Simulation summary

melt-quenched amorphous Zn0.75Si0.17Sn0.08O1.25; r2SCAN+rVV10 (remark: a learned potential made the glass; this method failed its lab check; its conductivities tend to be low); Allen-Feldman thermal conductivity at 300 K 0.707 W/(m K); thermal diffusivity at 300 K 0.280 mm²/s
melt-quenched amorphous C0.46H0.32Si0.12B0.1 (density 2.359 g/cm³); r2SCAN+rVV10 (remark: a learned potential made the glass; this method failed its lab check; its conductivities tend to be low); Allen-Feldman thermal conductivity at 300 K 1.04 W/(m K); thermal diffusivity at 300 K 0.495 mm²/s
melt-quenched amorphous Ge32Sb16Se31Te21; r2SCAN+rVV10 (remark: a learned potential made the glass; this method failed its lab check; its conductivities tend to be low); Allen-Feldman thermal conductivity at 300 K 0.170 W/(m K); thermal diffusivity at 300 K 0.127 mm²/s
melt-quenched amorphous Al0.57Hf0.43OxNy (N/(N+O) = 0.5); r2SCAN+rVV10 (remark: a learned potential made the glass; this method failed its lab check; its conductivities tend to be low); Allen-Feldman thermal conductivity at 300 K 0.824 W/(m K); thermal diffusivity at 300 K 0.344 mm²/s
melt-quenched amorphous Sn0.67In0.24Zn0.09O1.79; r2SCAN+rVV10 (remark: a learned potential made the glass; this method failed its lab check; its conductivities tend to be low); Allen-Feldman thermal conductivity at 300 K 0.796 W/(m K); thermal diffusivity at 300 K 0.320 mm²/s
melt-quenched amorphous La0.58Zr0.42O1.71; r2SCAN+rVV10 (remark: a learned potential made the glass; this method failed its lab check; its conductivities tend to be low); Allen-Feldman thermal conductivity at 300 K 0.771 W/(m K); thermal diffusivity at 300 K 0.346 mm²/s
melt-quenched amorphous In0.53Ge0.28Ga0.19O1.64; r2SCAN+rVV10 (remark: a learned potential made the glass; this method failed its lab check; its conductivities tend to be low); Allen-Feldman thermal conductivity at 300 K 0.718 W/(m K); thermal diffusivity at 300 K 0.296 mm²/s
amorphous Ge50Si14Se21Te15; r2SCAN+rVV10 (remark: a learned potential made the glass; this method failed its lab check; its conductivities tend to be low); Allen-Feldman thermal conductivity at 300 K 0.206 W/(m K); thermal diffusivity at 300 K 0.141 mm²/s
amorphous In63Ga29Sn8 oxide; r2SCAN+rVV10 (remark: a learned potential made the glass; this method failed its lab check; its conductivities tend to be low); Allen-Feldman thermal conductivity at 300 K 0.786 W/(m K); thermal diffusivity at 300 K 0.314 mm²/s
amorphous Si72Y21Al7 oxynitride with 50% N; r2SCAN+rVV10 (remark: a learned potential made the glass; this method failed its lab check; its conductivities tend to be low); Allen-Feldman thermal conductivity at 300 K 0.973 W/(m K); thermal diffusivity at 300 K 0.472 mm²/s
amorphous In71Si29 oxide; r2SCAN+rVV10 (remark: a learned potential made the glass; this method failed its lab check; its conductivities tend to be low); Allen-Feldman thermal conductivity at 300 K 0.649 W/(m K); thermal diffusivity at 300 K 0.285 mm²/s
melt-quenched amorphous Ga25Ge14Se61; r2SCAN+rVV10 (remark: a learned potential made the glass; this method failed its lab check; its conductivities tend to be low); Allen-Feldman thermal conductivity at 300 K 0.206 W/(m K); thermal diffusivity at 300 K 0.142 mm²/s
amorphous In13Se87; r2SCAN+rVV10 (remark: a learned potential made the glass; this method failed its lab check; its conductivities tend to be low); Allen-Feldman thermal conductivity at 300 K 0.142 W/(m K); thermal diffusivity at 300 K 0.106 mm²/s
melt-quenched amorphous Si0.72Ca0.28OxNy (N/(N+O) = 0.32); r2SCAN+rVV10 (remark: a learned potential made the glass; this method failed its lab check; its conductivities tend to be low); Allen-Feldman thermal conductivity at 300 K 0.921 W/(m K); thermal diffusivity at 300 K 0.469 mm²/s
melt-quenched amorphous Al0.34Sn0.32In0.2Ga0.14O1.66; r2SCAN+rVV10 (remark: a learned potential made the glass; this method failed its lab check; its conductivities tend to be low); Allen-Feldman thermal conductivity at 300 K 0.818 W/(m K); thermal diffusivity at 300 K 0.335 mm²/s
melt-quenched amorphous In0.52Zn0.48O1.26; r2SCAN+rVV10 (remark: a learned potential made the glass; this method failed its lab check; its conductivities tend to be low); Allen-Feldman thermal conductivity at 300 K 0.793 W/(m K); thermal diffusivity at 300 K 0.304 mm²/s